## monoclinic La-Zn-In compound La<sub>8</sub>ZnIn<sub>2</sub> (C2/m)
r2SCAN meta-GGA results
elastic stiffness C44: 20.0 GPa
elastic stiffness C55: 6.1 GPa
elastic stiffness C66: 14.0 GPa
elastic stiffness C15: -0.4 GPa
elastic stiffness C25: -0.9 GPa
elastic stiffness C35: -2.2 GPa

## triclinic Fe6 O34 P8 Rb7 Sm1 (P-1)
r²SCAN+U results
elastic stiffness C45: -2.1 GPa
elastic stiffness C46: 4.8 GPa
elastic stiffness C56: 1.9 GPa

## NbWTe4 (Cm, monoclinic)
r²SCAN+rVV10 results
elastic stiffness C11: 51.1 GPa
elastic stiffness C12: 30.5 GPa
elastic stiffness C13: 31.0 GPa
elastic stiffness C22: 121 GPa
elastic stiffness C23: 36.7 GPa
elastic stiffness C33: 126 GPa

## monoclinic Sc-Zr-In compound Sc<sub>2</sub>Zr<sub>4</sub>In<sub>3</sub> (C2/m)
r2SCAN meta-GGA results
elastic stiffness C11: 139 GPa
elastic stiffness C12: 46.1 GPa
elastic stiffness C13: 51.9 GPa
elastic stiffness C22: 123 GPa
elastic stiffness C23: 91.6 GPa
elastic stiffness C33: 128 GPa

## AgMgCr4Se8 (F-43m)
r2SCAN meta-GGA results
elastic stiffness C11: 89.5 GPa
elastic stiffness C12: 61.8 GPa
elastic stiffness C44: 19.3 GPa

## monoclinic strontium fluoride SrF<sub>3</sub> (P2<sub>1</sub>/m)
r2SCAN meta-GGA results
elastic stiffness C11: 118 GPa
elastic stiffness C12: 50.3 GPa
elastic stiffness C13: 45.4 GPa
elastic stiffness C22: 120 GPa
elastic stiffness C23: 54.3 GPa
elastic stiffness C33: 78.4 GPa

## monoclinic C<sub>3</sub>H<sub>5</sub>Cl<sub>3</sub>MnN<sub>2</sub> (C2/c)
r²SCAN+rVV10 results
elastic stiffness C46: -1.2 GPa

## monoclinic S2 Sb1 (C2/m)
r²SCAN+rVV10 results
elastic stiffness C46: -8.3 GPa

## Na2SiO3 (Cmc21)
r2SCAN meta-GGA results
elastic stiffness C11: 131 GPa
elastic stiffness C12: 52.1 GPa
elastic stiffness C13: 32.8 GPa
elastic stiffness C22: 112 GPa
elastic stiffness C23: 39.9 GPa
elastic stiffness C33: 127 GPa

## tetragonal Co-Rh-Al compound CoRh<sub>4</sub>Al<sub>5</sub> (P4/mmm)
r2SCAN meta-GGA results
elastic stiffness C11: 352 GPa
elastic stiffness C12: 137 GPa
elastic stiffness C13: 133 GPa
elastic stiffness C33: 362 GPa
elastic stiffness C44: 128 GPa
elastic stiffness C66: 129 GPa

## La5Ag4In (P4/mmm)
r2SCAN meta-GGA results
elastic stiffness C11: 70.7 GPa
elastic stiffness C12: 41.7 GPa
elastic stiffness C13: 47.6 GPa
elastic stiffness C33: 71.4 GPa
elastic stiffness C44: 24.0 GPa
elastic stiffness C66: 27.0 GPa

## tetragonal Ta-Rh-Ga compound TaRhGa<sub>2</sub> (P4/mmm)
r2SCAN meta-GGA results
elastic stiffness C11: 316 GPa
elastic stiffness C12: 111 GPa
elastic stiffness C13: 157 GPa
elastic stiffness C33: 238 GPa
elastic stiffness C44: 107 GPa
elastic stiffness C66: 47.4 GPa

## C11H11CdN3O8 (P-1)
r²SCAN+rVV10 results
elastic stiffness C45: -7.8 GPa
elastic stiffness C46: -1.3 GPa
elastic stiffness C56: 2.1 GPa

## tetragonal strontium calcium iron oxide Sr<sub>4</sub>CaFe<sub>5</sub>O<sub>15</sub> (P4/m)
r²SCAN+U results
elastic stiffness C16: 8.8 GPa

## triclinic palladium gallium fluoride PdGaF<sub>6</sub> (P-1)
r2SCAN meta-GGA results
elastic stiffness C45: -4.7 GPa
elastic stiffness C46: 11.2 GPa
elastic stiffness C56: 25.4 GPa

## monoclinic calcium silver ruthenium oxide Ca<sub>2</sub>Ag<sub>3</sub>RuO<sub>6</sub> (C2/m)
r2SCAN meta-GGA results
elastic stiffness C46: -1.9 GPa

## tetragonal magnesium cobalt rhodium carbide MgCoRh<sub>2</sub>C (P4/mmm)
r2SCAN meta-GGA results
elastic stiffness C11: 401 GPa
elastic stiffness C12: 126 GPa
elastic stiffness C13: 111 GPa
elastic stiffness C33: 301 GPa
elastic stiffness C44: 73.9 GPa
elastic stiffness C66: 104 GPa

## cubic silver zirconium sulfide Ag<sub>3</sub>ZrS<sub>4</sub> (P-43m)
r²SCAN+rVV10 results
elastic stiffness C11: 57.7 GPa
elastic stiffness C12: 11.2 GPa
elastic stiffness C44: 3.7 GPa

## tetragonal Ta-Nb-Rh-Au compound TaNbRhAu (P4mm)
r2SCAN meta-GGA results
remark: elastically unstable
elastic stiffness C11: 229 GPa
elastic stiffness C12: 253 GPa
elastic stiffness C13: 179 GPa
elastic stiffness C33: 228 GPa
elastic stiffness C44: 109 GPa
elastic stiffness C66: 88.0 GPa

## orthorhombic rubidium cerium manganese selenide RbCeMnSe<sub>3</sub> (Cmcm)
r²SCAN+rVV10 results
elastic stiffness C11: 62.8 GPa
elastic stiffness C12: 15.8 GPa
elastic stiffness C13: 11.8 GPa
elastic stiffness C22: 29.2 GPa
elastic stiffness C23: 10.0 GPa
elastic stiffness C33: 70.8 GPa

## hexagonal La-Cu-Al-Sn compound La<sub>3</sub>CuAl<sub>3</sub>Sn<sub>2</sub> (P-62m)
r2SCAN meta-GGA results
elastic stiffness C11: 85.0 GPa
elastic stiffness C12: 50.2 GPa
elastic stiffness C13: 49.7 GPa
elastic stiffness C33: 123 GPa
elastic stiffness C44: 62.1 GPa

## orthorhombic LiHSeO<sub>3</sub> (lithium hydrogen selenite) (P2<sub>1</sub>2<sub>1</sub>2<sub>1</sub>)
r2SCAN meta-GGA results
elastic stiffness C11: 28.7 GPa
elastic stiffness C12: 18.4 GPa
elastic stiffness C13: 11.1 GPa
elastic stiffness C22: 45.3 GPa
elastic stiffness C23: 12.8 GPa
elastic stiffness C33: 64.0 GPa

## InGa3Sb4 (P-43m)
r²SCAN+rVV10 results
elastic stiffness C11: 81.1 GPa
elastic stiffness C12: 38.6 GPa
elastic stiffness C44: 38.8 GPa

## tetragonal strontium copper silver arsenide SrCuAgAs<sub>2</sub> (P4/nmm)
r2SCAN meta-GGA results
remark: elastically unstable
elastic stiffness C11: 87.7 GPa
elastic stiffness C12: 63.4 GPa
elastic stiffness C13: 58.0 GPa
elastic stiffness C33: 113 GPa
elastic stiffness C44: -4.8 GPa
elastic stiffness C66: 27.2 GPa

## Cd(H2PO3)2·H2O (P-1)
r²SCAN+rVV10 results
elastic stiffness C44: 16.6 GPa
elastic stiffness C55: 15.8 GPa
elastic stiffness C66: 12.4 GPa
elastic stiffness C14: -1.9 GPa
elastic stiffness C15: -8.1 GPa
elastic stiffness C16: 11.5 GPa

## tetragonal samarium silver sulfide SmAgS<sub>2</sub> (P4<sub>3</sub>2<sub>1</sub>2)
r2SCAN meta-GGA results
elastic stiffness C11: 106 GPa
elastic stiffness C12: 76.3 GPa
elastic stiffness C13: 29.4 GPa
elastic stiffness C33: 50.8 GPa
elastic stiffness C44: 15.7 GPa
elastic stiffness C66: 46.9 GPa

## CaZr(BO3)2 (R-3)
r2SCAN meta-GGA results
elastic stiffness C11: 261 GPa
elastic stiffness C12: 86.7 GPa
elastic stiffness C13: 81.1 GPa
elastic stiffness C33: 138 GPa
elastic stiffness C44: 48.9 GPa
elastic stiffness C14: 20.5 GPa

## Ca2MgGaN (P4/mmm)
r2SCAN meta-GGA results
elastic stiffness C11: 110 GPa
elastic stiffness C12: 25.5 GPa
elastic stiffness C13: 37.3 GPa
elastic stiffness C33: 130 GPa
elastic stiffness C44: 55.0 GPa
elastic stiffness C66: 29.7 GPa

## hexagonal B2 Ge1 Nb4 P1 (P-6m2)
r2SCAN meta-GGA results
elastic stiffness C11: 301 GPa
elastic stiffness C12: 131 GPa
elastic stiffness C13: 147 GPa
elastic stiffness C33: 329 GPa
elastic stiffness C44: 179 GPa

## orthorhombic gold thallium antimonide AuTlSb (Pna2<sub>1</sub>)
r²SCAN+rVV10 results
elastic stiffness C44: 15.4 GPa
elastic stiffness C55: 12.9 GPa
elastic stiffness C66: 15.5 GPa

## tetragonal Sc-Zr-Ga compound Sc<sub>2</sub>ZrGa<sub>2</sub> (P4/mbm)
r2SCAN meta-GGA results
elastic stiffness C11: 171 GPa
elastic stiffness C12: 50.7 GPa
elastic stiffness C13: 66.9 GPa
elastic stiffness C33: 105 GPa
elastic stiffness C44: 69.7 GPa
elastic stiffness C66: 61.5 GPa

## orthorhombic scandium indium sulfide ScInS<sub>3</sub> (Cmc2<sub>1</sub>)
r²SCAN+rVV10 and r²SCAN results
elastic stiffness C11: 105 GPa
elastic stiffness C12: 19.9 GPa
elastic stiffness C13: 36.7 GPa
elastic stiffness C22: 42.5 GPa
elastic stiffness C23: 15.3 GPa
elastic stiffness C33: 121 GPa